formula & space group & case & functional & remark & result \\
\hline
orthorhombic Cu₂S₆Ta₃ & Cmc2₁, No. 36 & - & r2SCAN & - & calculated Eg (with SOC) 0.00 eV \\
monoclinic La₂Pd₂Y₃ & C2/m, No. 12 & - & r2SCAN & metallic, and in good metals electrons carry most of the heat & K/G 2.36; P-wave velocity VP 3.44 km/s; sound velocity vT (shear mode) 1.79 km/s; mean acoustic wave velocity 2.01 km/s; Debye temp. 195 K; κph,min 0.42 W/(m K) \\
monoclinic AlBeHO₅Si & P2₁/c, No. 14 & conduction electrons & r²SCAN + spin-orbit coupling & - & Seebeck coefficient S at T = 300 K and doping concentration 1e+18 cm⁻³ -398 μV/K; Seebeck coefficient S at T = 300 K and doping concentration 1e+19 cm⁻³ -208 μV/K; Seebeck coefficient S at T = 300 K and doping concentration 1e+20 cm⁻³ -67 μV/K \\
monoclinic C₂₀H₁₈Cr & P2₁/c, No. 14 & - & r²SCAN+rVV10 shifted to the HSE06 gap & - & n(589 nm) at 36° from c 1.82; n (E ∥ b, λ = 589 nm) 1.86; refractive index at 589 nm in a direction 45° from the a axis 2.29 \\
rhombohedral Li₂O₈SbV₃ & R3̄m, No. 166 & - & r²SCAN+U & - & V spin moment magnitude (with SOC) 1.52 μB \\
tetragonal IrTi₂V & P4₂/mmc, No. 131 & - & r2SCAN & - & optical reflectivity R at 450 nm 55 %; optical reflectivity R at 550 nm 64 %; optical reflectivity R at 633 nm 65 %; optical reflectivity R at 650 nm 66 % \\
tetragonal CoGa₃Sc₄ & P4/mmm, No. 123 & - & r2SCAN & - & formation energy from the elements -0.59 eV/atom \\
cubic AlGeV₆ & Pm3̄, No. 200 & - & PBEsol+DMFT & - & long-time d-shell moment in the paramagnet (maximum over sites) 0.387 μB; max. instantaneous d moment 1.915 μB \\
cubic Au₇Rh & Fm3̄m, No. 225 & on the lattice of Ir7Rh & OFR2 & - & density of states N(E) averaged over approximately EF ± 0.2 eV 0.441 states/eV per atom \\
orthorhombic NiPSc₂ & Amm2, No. 38 & - & LDA & - & formation energy from the elements -1.10 eV/atom \\
orthorhombic HORb & Cmc2₁, No. 36 & mobile holes (h⁺) & r²SCAN + spin-orbit coupling & - & Seebeck coefficient S at T = 600 K and doping concentration 1e+18 cm⁻³ 776 μV/K; Seebeck coefficient S at T = 600 K and doping concentration 1e+19 cm⁻³ 578 μV/K; Seebeck coefficient S at T = 600 K and doping concentration 1e+20 cm⁻³ 381 μV/K; Seebeck coefficient S at T = 600 K and doping concentration 1e+21 cm⁻³ 200 μV/K \\
Pd2CuAl & P4/mmm & - & r2SCAN & - & C11 260 GPa; C12 120 GPa; C13 152 GPa; C33 215 GPa; C44 104 GPa; C66 89.0 GPa \\
monoclinic Cu₂S₃SiTeZn & Cm, No. 8 & - & r²SCAN's bands fitted to HSE06's (with spin-orbit coupling) & - & E_CBM − E_VBM of the bands used (HSE06+SOC) 1.85 eV \\
monoclinic AgMgO₇P₂ & C2, No. 5 & at 600 K & r2SCAN & - & phononic part of the thermal conductivity 1.8 W/(m K); isotopically pure lattice thermal conductivity 1.8 W/(m K); κL at 100 nm grain size 1.7 W/(m K); thermal diffusivity of the lattice 0.58 mm²/s; ρc_v 3.15 MJ/(m³ K); specific-heat-weighted anharmonic phonon linewidth in percent of frequency 6.3 \\
tetragonal Cu₂MnNi & I4/mmm, No. 139 & Fe at the Mn position, 1 in 9 & r²SCAN+rVV10 & - & ΔE_sub 0.57 eV \\
NpZr2F11 & Ibam & - & r²SCAN+U & - & Zr–F nearest-neighbor distance 2.03 Å; Np–F nearest-neighbor distance 2.40 Å \\